Simulation summary

Crystal	Space group	Theory	EFG V$_{zz}$ (Pd) [×10²¹ V/m²]	EFG asymmetry parameter η at the Pd site	Pd quadrupolar coupling magnitude [MHz]	Maximum palladium nuclear quadrupole resonance (NQR) frequency [MHz]
Ti2PdAu2	C2/m	r²SCAN	-4.90	0.39	78.2	22.8